Computed values

Formula, Symmetry, Case, Functional, Remark, Result
amorphous Si57Ba33Al10 oxynitride with 16% N, -, -, r2SCAN+rVV10, a learned potential made the glass; this method failed its lab check; its conductivities tend to be low, k_AF (T = 600 K) 0.668 W m-1 K-1
InP5, Pmc2_1, free holes, HSE06 with spin–orbit coupling, -, thermoelectric power (TEP) at 900 K with doping of 1e+18 per cubic centimetre 424 μV K⁻¹; thermoelectric power (TEP) at 900 K with doping of 1e+19 per cubic centimetre 475 μV K⁻¹; thermoelectric power (TEP) at 900 K with doping of 1e+20 per cubic centimetre 286 μV K⁻¹; thermoelectric power (TEP) at 900 K with doping of 1e+21 per cubic centimetre 118 μV K⁻¹
Na2VBr2Cl2, Cmmm, -, r2SCAN+U+rVV10, -, convex hull distance ΔE_hull 13 meV per atom; crystal density 3.16 g/cm³
Fr3Bi2Cl9, P-3m1, "Bi and Fr on each other's sites, charge: 0", r2SCAN+rVV10, -, defect formation energy E_form of a closely spaced antisite pair 3.16 eV